We ran r2SCAN on MgSnTeO₆ (space group P321) and found that its cell volume V is 311.3 Å³, its number of formula units Z is 3 and its volume per atom is 11.53 Å³.
When Hg₂Zn₃SeTe₄ (space group Imm2) is calculated with Stillinger-Weber (force field), the unit cell volume is 585.0 Å³ and the number of atoms in the cell is 20.
We ran PBE on Pb₃Hf₂NbO₉ (space group P4/mmm) and found that its unit-cell volume is 211.5 Å³ and its number of formula units Z is 1.
When Na₂ZnSnTe₄ (space group I-4) is calculated with r2SCAN, the conventional cell volume is 574.6 Å³, the number of atoms in the cell is 16 and the volume per atom is 35.91 Å³.
When HfTi2Hg3 (space group P4/mmm) is calculated with PET-OMat-S (machine-learned potential), the unit-cell volume (6 atoms) is 117.9 Å³ and the volume per atom is 19.66 Å³.
We ran MACE-MPA-0 (machine-learned potential) on LaGaOS₂ (space group Pbcm) and found that its volume of the conventional unit cell is 375.2 Å³, its number of formula units Z is 4 and its volume per atom is 18.76 Å³.
When La2Ni7 (space group R-3m) is calculated with MACE-MPA-0 (machine-learned potential), the unit cell volume (hexagonal axes) is 814.2 Å³, the number of formula units Z is 6 and the volume per atom is 15.08 Å³.
We ran revTPSS on Hf₃GeO₈ (space group P-43m) and found that its unit cell volume is 127.0 Å³ and its number of atoms in the cell is 12.